Within r²SCAN shifted to the HSE06 gap, SrGaAsO [P63mc] is found to have a refractive index at 589 nm (across c) of 3.30 and a refractive index at 589 nm (along c) of 2.35.

CsH2 (cesium hydride) [C2/m] was studied in r²SCAN shifted to the HSE06 gap, where its refractive index at 589 nm (at 25° from c) equals 1.65, its refractive index at 589 nm (along b) equals 1.65 and its refractive index at 589 nm (at 28° from a) equals 1.71.

Gd6RhCl10 (gadolinium rhodium chloride) [P-1] was studied in r²SCAN+rVV10 shifted to the HSE06 gap, where its refractive index at 589 nm (at 32° from a) equals 1.60, its refractive index at 589 nm (nearly perpendicular to the ab plane) equals 1.91 and its refractive index at 589 nm (at 27° from b) equals 2.25.

Within r²SCAN+rVV10 shifted to the HSE06 gap, ordered TlHg0.5Zn0.5Cl3 [C2/m] is found to have a refractive index at 589 nm (along b) of 2.07, a refractive index at 589 nm (at 24° from c) of 2.09 and a refractive index at 589 nm (at 11° from a) of 2.16.

La3AlVS7 (lanthanum aluminum vanadium sulfide) [P6_3] was studied in r²SCAN shifted to the HSE06 gap, where its refractive index at 589 nm (across c) equals 2.57 and its refractive index at 589 nm (along c) equals 2.60.

Sr2PbSnSe4 (strontium lead tin selenide) [P2/m] was studied in r²SCAN+rVV10 shifted to the HSE06 gap, where its refractive index at 589 nm (perpendicular to the ab plane) equals 3.13, its refractive index at 589 nm (along a) equals 3.22 and its refractive index at 589 nm (along b) equals 3.22.

Within r²SCAN shifted to the HSE06 gap + SOC, CaBi2TiO6 (calcium bismuth titanium oxide) [R3] is found to have a refractive index at 589 nm (across c) of 2.55 and a refractive index at 589 nm (along c) of 2.39.

Within r²SCAN+rVV10 shifted to the HSE06 gap, Ba2BiAt [R-3m] is found to have a refractive index at 589 nm (across c) of 3.09 and a refractive index at 589 nm (along c) of 3.10.

Within r²SCAN+rVV10 shifted to the HSE06 gap, SiBr3 [C2/m] is found to have a refractive index at 589 nm (perpendicular to the ab plane) of 1.80, a refractive index at 589 nm (along a) of 1.92 and a refractive index at 589 nm (along b) of 1.92.

C12H14N6O [Cc] was studied in r²SCAN+rVV10 shifted to the HSE06 gap, where its refractive index at 589 nm (along b) equals 1.70, its refractive index at 589 nm (at 11° from a) equals 1.71 and its refractive index at 589 nm (at 24° from c) equals 1.72.

Within r²SCAN+rVV10 shifted to the HSE06 gap, PdAsS [Pbcn] is found to have a refractive index at 589 nm (along a) of 3.78, a refractive index at 589 nm (along b) of 4.86 and a refractive index at 589 nm (along c) of 4.38.

Within r²SCAN shifted to the HSE06 gap, Ba2(HF2)(PF6)F2 [P-1] is found to have a refractive index at 589 nm (at 30° from b) of 1.43, a refractive index at 589 nm (at 45° from a) of 1.45 and a refractive index at 589 nm (at 30° from c) of 1.47.